Calculated properties

CrMoO₃ (space group R3c) by r2SCAN+U -> net moment 0.00 μB per formula unit
Cu₂CdSiSeS₃ (space group Cm) by HSE06 -> net moment 0.00 μB per formula unit
SrRhCl6 (space group R-3m) by MS0 (remark: another spin order may be lower) -> net moment 1.00 μB per formula unit
Y₃AgZn₃ (space group C2/m) by r2SCAN -> net moment 1.1 μB per formula unit
EuRhSi₃ (space group I4mm) by PBEsol+SOC (remark: other calculations of this phase find no net moment) -> net moment 6.59 μB per formula unit
Zn₁₁GeMo₁₂O₄₈ (space group C2) by r2SCANh -> net moment 0.00 μB per formula unit
CoMnVN₃ (space group Cc) by r2SCAN -> net moment 2.00 μB per formula unit
Zr₆Co₂Cu (space group I4/mcm) by PBE -> net moment 0.00 μB per formula unit
MnCoRuSn (space group Pmmm) by LDA (remark: another spin order may be lower) -> net moment 4.04 μB per formula unit
KAsF₆ (space group Fm3̄m) by PBE0 -> net moment 0.00 μB per formula unit
LaAuGe (space group P6₃mc) by r2SCAN+rVV10 -> net moment 0.00 μB per formula unit
V₃Si₂O₈ (space group Pc) by r2SCAN+U -> net moment 0.00 μB per formula unit
Li₉Ge₂ (space group C2/m) by r2SCAN -> net moment 0.98 μB per formula unit
Cs₂CdBr₄ (space group P2₁/m) by r2SCAN+rVV10 -> net moment 0.00 μB per formula unit
AlS (space group Pnnm) by r2SCAN -> net moment 0.00 μB per formula unit
AuBe5-type ZrNi₅ by r2SCAN -> net moment 1.58 μB per formula unit
LaMnGe₃ (space group P6₃/mmc) by PBE -> net moment 1.96 μB per formula unit
ZnGa2ON2 (space group P3m1) by HSE06 -> net moment 0.00 μB per formula unit
FePdPt₂ (space group P4/mmm) by HSE06 (remark: other calculations of this phase find no net moment) -> net moment 5.09 μB per formula unit
MgGe₂Se₅ (space group P1̄) by r2SCAN+rVV10 -> net moment 0.00 μB per formula unit
CeFe₂Zn₃ (space group P6/mmm) by LDA -> net moment 0.00 μB per formula unit
Lu₂Ir₃Al₉ (space group Cmcm) by r2SCAN -> net moment 0.00 μB per formula unit
TiRu6Ge6 (space group P6/mmm) by r2SCAN (remark: another spin order may be lower) -> net moment 3.89 μB per formula unit
BaOsSbO6 (space group P312) by HSE12s (remark: another spin order may be lower) -> net moment 3.00 μB per formula unit
FeCl₂ (space group C2/m) by r2SCAN+rVV10 (remark: not the ground state) -> net moment 0.00 μB per formula unit
MgTiNbSn (space group Pmmm) by r2SCAN -> net moment 0.00 μB per formula unit
CaPt₄Ga₂ (space group P4₂/mnm) by r2SCAN -> net moment 0.00 μB per formula unit
SrRu₂TiO₆ (space group P4/mmm) by PBEsol (remark: another spin order may be lower) -> net moment 1.21 μB per formula unit
ZrTi2Co6Ge3 (space group Immm) by SOGGA11 (remark: another spin order may be lower) -> net moment 5.95 μB per formula unit
TlI (space group F4̄3m) by r2SCAN+rVV10 -> net moment 0.00 μB per formula unit
TlNb₂MoF₆ (space group R3̄m) by r2SCAN+U (remark: the magnetic order is undecided) -> net moment 0.19 μB per formula unit
TaCo₄Cu (space group F4̄3m) by LDA (remark: doubtful) -> net moment 1.22 μB per formula unit